Computed values

crystal & space group & system & method & remark & result \\
\hline
Ga5PAs4 & Imm2 & - & r2SCAN meta-GGA & - & lattice constant a 3.979 Å; lattice constant b 19.88 Å; lattice constant c 5.617 Å; density 5.077 g/cm³; mean distance to the nearest neighbour 2.417 Å; shortest distance from P to its first shell of neighbours 2.367 Å \\
In3ZnAg6 & #11 & - & r2SCAN meta-GGA & - & formation energy -0.03 eV/atom \\
P4S10 & #2 & - & r2SCAN+rVV10 & - & bulk modulus 10 GPa \\
MgCa3O4 & #65 & free holes & r2SCAN + spin-orbit coupling & - & Seebeck coefficient at 900 K (doping 1e+18 per cm³) 811 μV/K; Seebeck coefficient at 900 K (doping 1e+19 per cm³) 613 μV/K; Seebeck coefficient at 900 K (doping 1e+20 per cm³) 415 μV/K; Seebeck coefficient at 900 K (doping 1e+21 per cm³) 225 μV/K \\
Ba5BiSbO2 & P4/mmm & holes & r2SCAN + spin-orbit coupling & The undoped crystal's own electrons and holes change the coefficient by 10 μV/K or more up to 10¹⁸ per cm³ at 600 K and up to 10¹⁹ at 900 K, and the second set's often at heavier doping and lower temperature too. Those values, of which some even have their sign reversed, hang on the gap, and on giving electrons and holes the same relaxation time. r2SCAN usually makes a gap too narrow. HSE06 gives these bands a gap of 0.52 eV & Seebeck coefficient at 300 K (doping 1e+18 per cm³) 319 μV/K; Seebeck coefficient at 300 K (doping 1e+19 per cm³) 153 μV/K; Seebeck coefficient at 300 K (doping 1e+20 per cm³) 68 μV/K; Seebeck coefficient at 300 K (doping 1e+21 per cm³) 31 μV/K \\
CrFe2K2Se4 & #12 & - & r2SCAN shifted to the HSE06 gap & - & calculated onset above band gap 0.00 eV; direct absorption at 589 nm 18 per μm; efficiency of an ideal solar cell 0.5 μm thick by direct absorption 31.7 % \\
Ga2Rh2Sr & #70 & free holes & r2SCAN + spin-orbit coupling & The undoped crystal's own electrons and holes change the coefficient by 10 μV/K or more up to 10¹⁹ per cm³ at 300 K, up to 10²⁰ at 600 K and up to 10²¹ at 900 K, and the second set's often at heavier doping and lower temperature too. Those values, of which some even have their sign reversed, hang on the gap, and on giving electrons and holes the same relaxation time. HSE06 gives these bands a gap of 0.05 eV & Seebeck coefficient at 900 K (doping 1e+18 per cm³) -30 μV/K; Seebeck coefficient at 900 K (doping 1e+19 per cm³) -26 μV/K; Seebeck coefficient at 900 K (doping 1e+20 per cm³) 17 μV/K; Seebeck coefficient at 900 K (doping 1e+21 per cm³) 123 μV/K \\
MnLiF3 & #161 & - & r2SCAN+U & - & volume 11.0 Å³/atom \\
HfC(100) [Fm-3m]/TiN(100) [Fm-3m] interface, coincidence cell 2 & - & - & r2SCAN+rVV10 & - & work of separation 1.17 J/m²; shortest distance across 2.10 Å; contact potential 1.34 eV \\
La4Cu5Sb8 & P4mm & - & r2SCAN meta-GGA & - & resistivity times mean free path along worst axis 910 ×10⁻¹⁶ Ω m² \\
Pt12PdMn3 & #123 & - & r2SCAN meta-GGA & - & shear modulus 86.2 GPa; Young's modulus 230 GPa; Poisson ratio 0.33; density 18.1 g/cm³; hydrostatic bulk modulus 232 GPa; universal anisotropy index 0.40 \\
RbTlS2O8 & #155 & - & r2SCAN meta-GGA & - & electron mass (in the ab plane) 1.6 m_e; electron mass (along c) 2.7 m_e \\
La8MgAl2 & Immm & - & r2SCAN meta-GGA & - & states at the Fermi level 1.27 per eV per atom \\
Ti6C5O & #12 & neutral titanium vacancy (VTi) (site 2 of 2), 36 atoms per supercell & r2SCAN meta-GGA & - & mean outward shift of the defect site's first shell of neighbours 0.081 Å; largest shift of a host atom 0.127 Å \\
V2MnK2O7 & #113 & (001)-oriented surface, 2 K termination above 2 O, from the bulk band edges & HSE06 hybrid DFT & - & surface ionization energy 4.14 eV \\
PuLi2GeSe4 & #10 & - & r2SCAN meta-GGA & - & largest spin moment within a sphere 4.33 μB \\